Computed values

According to rev-vdW-DF2, monoclinic Cd₂SO₄ [P2/c] has a unit cell volume (14 atoms) of 232.2 Å³. At the GFN1-xTB (tight binding) level, trigonal GaB₃N₂As₂ [P3m1] shows a unit cell volume of 97.84 Å³, a number of formula units Z of 1 and a volume per atom of 12.23 Å³.